DFT results

Re3B4C (P-6m2) by DFT (r2SCAN) => unit-cell volume 74.48 Å³, number of formula units Z 1, volume per atom 9.310 Å³
cubic Rb2MgZnF6 (No. 225) by PET-MAD-S 1.6 (machine-learned potential) => cell volume V 543.2 Å³, number of atoms in the cell 40, volume per atom 13.58 Å³
triclinic AlMo6S8 (No. 1) by DFT (PBEsol) => unit-cell volume 263.4 Å³, number of atoms in the cell 15, volume per atom 17.56 Å³
anti-ThCr2Si2-type Er2BiO2 by PET-OMat-S (machine-learned potential) => volume of the conventional unit cell 199.5 Å³, number of formula units Z 2, volume per atom 19.95 Å³
Mg5GaSn (P4/mmm) by OFR2 => cell volume (Z = 1) 150.0 Å³
tetragonal ScInN2 (No. 123) by DFT (r2SCAN) => unit cell volume (4 atoms) 48.51 Å³
tetragonal SrAlGa5 (No. 99) by DFT (r2SCAN) => volume of the conventional unit cell 147.9 Å³, number of atoms in the cell 7
WZ aluminium arsenide by DFT (r2SCAN) => volume of the conventional unit cell (4 atoms) 91.48 Å³
monoclinic Bi2Ga2Te3S3 (No. 6) by r²SCAN+rVV10 => volume of the conventional unit cell 268.6 Å³, number of atoms in the cell 10
rhombohedral PtCoNiPdSi8 (No. 160) by DFT (PBE) => conventional cell volume (hexagonal axes) 528.6 Å³, number of formula units Z 3
rhombohedral PdIr3GeSi3 (No. 146) by r²SCAN-L => volume of the unit cell (hexagonal axes, 24 atoms) 336.5 Å³
V4Cr3 (Cm) by r²SCAN+rVV10 => unit-cell volume (14 atoms) 171.3 Å³, volume per atom 12.24 Å³
Gd3FeAl5 (C2/m) by DFT (r2SCAN) => volume of the unit cell 720.0 Å³, number of atoms in the cell 36
tetragonal WIrO6 (No. 123) by PET-OMat-S (machine-learned potential) => volume of the conventional unit cell (Z = 1) 111.7 Å³
monoclinic HfTiSi4 (No. 11) by PET-MAD-S 1.6 (machine-learned potential) => unit cell volume 182.2 Å³, number of formula units Z 2
trigonal CaAg2Te2 (No. 164) by DFT (PBEsol) => volume of the conventional unit cell 131.4 Å³, number of formula units Z 1, volume per atom 26.28 Å³